Computed values

formula  symmetry  theory  remark  result
K3LiMgP14  P1  LAK  -  volume of the conventional unit cell (19 atoms) 516.2 Å³
Mo2STe3  Pm  r2SCAN+rVV10  -  volume of the conventional unit cell 146.1 Å³; number of atoms in the cell 6
SrPtAl  Pnma  DFT-r2SCAN  -  volume of the conventional unit cell 272.3 Å³; number of atoms in the cell 12
Ti3NbC2  R-3m  DFT (LDA)  -  volume of the conventional unit cell (hexagonal axes) 462.5 Å³; number of atoms in the cell 36
CaPbTi₂O₆  Pmm2, #25  DFT-PBEsol  -  volume of the conventional unit cell (Z = 1) 125.6 Å³; volume per atom 12.56 Å³
BiS2  C2/m  PBE+D3(BJ)  -  volume of the conventional unit cell 556.3 Å³; number of formula units Z 8
B₅N₂P₂As  I4̄m2, #119  PET-OMat-S (machine-learned potential)  -  volume of the conventional unit cell 194.7 Å³; number of atoms in the cell 20; volume per atom 9.734 Å³
TaAg  P4/nmm, #129  DFT (LDA)  -  volume of the conventional unit cell 67.10 Å³; number of atoms in the cell 4
NaTl₂CuSiTe₄  Ima2, #46  r2SCAN+rVV10  -  volume of the conventional unit cell 1119 Å³; number of formula units Z 4; volume per atom 31.07 Å³
WMoC  P3̄m1, #164  MS1  -  volume of the conventional unit cell 74.56 Å³; number of formula units Z 2; volume per atom 12.43 Å³
Pb4CdS5  R-3m  DFT-HSE06  -  volume of the conventional unit cell (hexagonal axes, 30 atoms) 755.0 Å³
KLiNb₂O₆  R3, #146  AM05  doubtful  volume of the conventional unit cell (hexagonal axes) 380.1 Å³; number of formula units Z 3; volume per atom 12.67 Å³
Co₂MgSi  Fm3̄m, #225  HSEsol  -  volume of the conventional unit cell (16 atoms) 172.9 Å³
Fr₂BeTe₂  Ibam, #72  r2SCAN+rVV10  -  volume of the conventional unit cell 813.6 Å³; number of atoms in the cell 20; volume per atom 40.68 Å³
zinc-blende ZnS  -  PET-OMat-S+D3(BJ) (machine-learned potential)  -  volume of the conventional unit cell (8 atoms) 155.7 Å³; volume per atom 19.46 Å³
Cu₄Ga₃  R3̄, #148  DFT-r2SCAN  -  volume of the conventional unit cell (hexagonal axes, Z = 6) 546.8 Å³